## orthorhombic BaNdFe2O5 [#51]
r²SCAN+U results
m_e*: 1.10 m0

## tetragonal ordered Rb0.5K0.5LiS [#99]
DFT (r2SCAN) results
m_e*: 0.38 m0

## monoclinic MnFe2Cl8 [#12]
r²SCAN+U+rVV10 results
m_e*: 16.00 m0

## orthorhombic CaY2S4 [#62]
DFT (r2SCAN) results
m_e*: 0.60 m0

## rhombohedral ordered AlAs0.375Sb0.625 [#160], at 2 GPa
DFT (r2SCAN) results
m_e*: 0.20 m0

## tetragonal Lu2Cu2O2SeS [#99]
DFT (r2SCAN) results
m_e*: 0.30 m0

## MgTiO3 [Cmcm], on the lattice of MgSiO3
DFT (r2SCAN) results
m_e*: 0.97 m0

## tetragonal Ta2Ir2InSb [#122]
DFT (r2SCAN) results
m_e*: 0.39 m0

## cubic Ba2AlVO6 [#225]
N12 results
m_e*: 1.35 m0

## rhombohedral LiLaSe2 [#166]
DFT (r2SCAN) results
m_e*: 0.51 m0

## tetragonal ordered CdSi0.5Ge0.5N2 [#82]
DFT (PBEsol) results
m_e*: 0.21 m0

## rhombohedral PdPbF6 [#148]
MS2 results
m_e*: 1.27 m0

## Cu3TaS2Te2 [Cmm2]
DFT-LDA results
m_e*: 0.94 m0

## Ba3PtO4 [I4/mmm]
HISS results
remark: doubtful
m_e*: 0.68 m0

## monoclinic Ba3YMo2O9 [#8]
r²SCAN+U results
m_e*: 6.30 m0

## trigonal YRhTeO6 [#163]
DFT (r2SCAN) results
m_e*: 4.90 m0

## monoclinic ordered Sr2Mg0.5Zn0.5Sb0.5As1.5 [#8]
DFT (PBEsol) results
m_e*: 0.12 m0

## monoclinic Cs2CdGeS2O2 [#5]
DFT (PBEsol) results
m_e*: 0.36 m0

## triclinic C17H16OS [#2]
r²SCAN+rVV10 results
m_e*: 6.20 m0

## trigonal SrCaMgH6 [#164], SL with (m, n) = (2, 2)
DFT (PBEsol) results
remark: doubtful
m_e*: 0.41 m0

## monoclinic CdC4N2H4Cl2 [#12]
r²SCAN+rVV10 results
m_e*: 1.90 m0

## monoclinic Tl3VCl7 [#8]
r²SCAN+U+rVV10 results
m_e*: 1.90 m0

## trigonal La2PbAt2 [#164]
r²SCAN+rVV10 results
m_e*: 0.38 m0

## tetragonal RbK2CoO4 [#121]
r²SCAN+U results
m_e*: 27.00 m0